Calculated properties

[r2SCAN+rVV10] cubic HfN (100)/B2 TiTc (110) stack, fit 2: work of separation = 3.42 J/m², minimum interfacial distance = 2.32 angstrom, Φ(HfN) − Φ(TiTc) = -2.42 eV
[r2SCAN] orthorhombic manganese boride Mn3B4 [Immm], (0 1 1) surface, Mn-terminated, with Mn and B beneath and, on the other side, Mn-terminated, with B beneath: surface energy γ̄ (mean of top and bottom surfaces) = 2.84 J/m², average isotropic surface stress (positive = tensile) = 0.2 N/m
[r2SCAN] tetragonal La2IrPdP2O2 [P-4m2]: number of electrons in occupied 5d states per La atom = 1.4, centroid of the occupied La 5d PDOS (EF = 0) = -4.38 eV, number of electrons in occupied 4f states per La atom = 0.2, centroid of the occupied La 4f PDOS (EF = 0) = -3.54 eV, number of electrons in occupied 5d states per Ir atom = 8.0, centroid of the occupied Ir 5d PDOS (EF = 0) = -3.74 eV
[r2SCAN] cubic Li-Y-Ir compound LiY2Ir [Fm-3m]: reflectance at 450 nm = 32 %, reflectance at 550 nm = 35 %, reflectance at 633 nm = 43 %, reflectance at 650 nm = 44 %
[r2SCAN] V12AlSn2Sb [Pmmm]: worst-axis ρ0λ = 22.6 ×10⁻¹⁶ Ω m²
[PBEsol] tetragonal La5CSe4 [I4]: lowest optical phonon frequency at Γ (imaginary shown as negative) = 72.55 cm⁻¹
[HSE06+SOC] monoclinic SrGe2O5 [C2/c], positive charge carriers (holes): peak τ-scaled power factor σS²/τ at 300 K = 15 ×10¹⁰ W/(m K² s), peak τ-scaled power factor σS²/τ at 600 K = 22 ×10¹⁰ W/(m K² s), peak τ-scaled power factor σS²/τ at 900 K = 24 ×10¹⁰ W/(m K² s)
[r2SCAN+U] monoclinic Mn3Sb(PO4)4 [Cm]: atomic volume = 12.2 Å³/atom
[r2SCAN] orthorhombic Rh-Pt compound RhPt2 [Immm]: imaginary part of the dielectric constant due to interband transitions at 3 eV = 14, imaginary part of the dielectric constant due to interband transitions at 5 eV = 4.5
[HSE06+SOC] rhombohedral lanthanum rhodium oxide La3RhO6 [R-3], positive charge carriers (holes) (remark: The holes are so heavy that they may hop rather than move in bands, which the calculation assumes): peak τ-scaled power factor σS²/τ at 300 K = 2.0 ×10¹⁰ W/(m K² s), peak τ-scaled power factor σS²/τ at 600 K = 1.6 ×10¹⁰ W/(m K² s), peak τ-scaled power factor σS²/τ at 900 K = 1.9 ×10¹⁰ W/(m K² s)
[PET-OMat-S+D3(BJ) (machine-learned potential)] wurtzite MgSe [P63mc], +1.5% uniaxial strain along [1-100]: lowest optical phonon frequency at Γ (imaginary shown as negative) = 52.69 cm⁻¹
[r2SCAN] Al0.255Ga0.745As [F-43m], statistically disordered mixed crystal: atomic volume = 22.8 Å³/atom